Within r2SCAN+U, LiMnFeO3 (C222, no. 21) is found to have a volume of the conventional unit cell (Z = 4) of 281.5 Å³.
NaLiNb2N4 (P2/m, no. 10) was studied in SCAN, where its unit cell volume equals 89.64 Å³ and its number of formula units Z equals 1.
Within r2SCAN+rVV10, ZnTiN2 (P3m1, no. 156) is found to have a unit cell volume of 42.04 Å³ and a number of atoms in the cell of 4.
Within MACE-MPA-0 (machine-learned potential), Sr2Ca2Mg2SbAsP2 (Cm) is found to have a unit cell volume of 534.7 Å³ and a number of formula units Z of 2.